Task: estimate the mBEEF result for Cu1 Ir1 Sr1 Zn1 (R3m, #160) (-1.5% [1-100] uniaxial strain).
Answer: calculated bandgap 0.00 eV

Q: What does SCAN give for Bi1 K2 O6 Ru1 (Fm-3m, #225) (remark: doubtful: the run may have ended in a false, metastable or unconverged electronic or spin state)?
A: The net magnetization is 0.00 μB/atom.

Task: estimate the r²SCAN with HSE06 band edges result for a N self-interstitial (N_{i}) in chalcopyrite beryllium silicon nitride (remark: further charges may be stable).
Answer: transition level ε(3+/2+) measured from the VBM 0.11 eV, transition level ε(3+/2+) measured down from the CBM 4.76 eV, transition level ε(2+/+) measured from the VBM 0.96 eV, transition level ε(2+/+) measured down from the CBM 3.91 eV, transition level ε(+/0) measured from the VBM 2.52 eV and transition level ε(+/0) measured down from the CBM 2.35 eV

Task: estimate the DFT (r2SCAN) result for LiSrMgAu2 (I-4m2).
Answer: real permittivity ε′ at 633 nm -12 and imaginary part of the dielectric function at 633 nm 14

Q: What does DFT-PBEsol give for Ge2 Sn3 (Imm2, #44) (at 0.5 gigapascals)?
A: The wavenumber of the lowest-lying optical phonon at the Brillouin zone centre (negative if imaginary) is 33.66 cm⁻¹.

Q: What does DFT (r2SCAN) give for Ge2 O5 Pd3 (C2/m, #12)?
A: The cell volume per atom is 11.1 Å³ per atom.

Q: What does DFT (r2SCAN) give for Ag3 Au2 Ba1 (P6/mmm, #191) (remark: metallic, and in good metals electrons carry most of the heat)?
A: The bulk-to-shear modulus ratio is 3.74, the longitudinal speed of sound is 3.08 km/s, the sound velocity v_T (shear mode) is 1.37 km/s, the average elastic wave velocity v_m is 1.54 km/s, the Debye temperature T_D is 163 K and the κ_L,min is 0.41 W/mK.

Q: What does DFT (r2SCAN) give for Ag2 Li1 P1 S4 (I-42m, #121)?
A: The nearest-neighbour P–S distance is 2.06 Å, the nearest-neighbour Ag–S distance is 2.53 Å and the nearest-neighbour Li–S distance is 2.54 Å.

Task: estimate the DFT (r2SCAN) result for Al1 Cu8 Si2 (Immm, #71).
Answer: mean Bader basin volume V_Bader of Cu 12.7 Å3, mean Bader basin volume V_Bader of Al 7.2 Å3 and mean Bader basin volume V_Bader of Si 13.2 Å3

Q: What does DFT (r2SCAN) give for Fe3 Pd1 Pt6 (P21/m, #11)?
A: The μ_0M_s is 0.97 T and the P(E_F) is -47 %.

Task: estimate the DFT-PBEsol result for Hf1 O1 Zr2 (C2, #5) (at 9 gigapascals).
Answer: electronic density of states near the Fermi level (within about 0.2 eV) 0.605 states/eV per atom

Q: What does DFT (r2SCAN) give for Ba4 O26 Ti11 (P1, #1)?
A: The stiffness coefficient c24 is -6.0 GPa, the stiffness coefficient c25 is -0.7 GPa, the stiffness coefficient c26 is 1.2 GPa, the stiffness coefficient c34 is -15.6 GPa, the stiffness coefficient c35 is -0.6 GPa and the stiffness coefficient c36 is 0.0 GPa.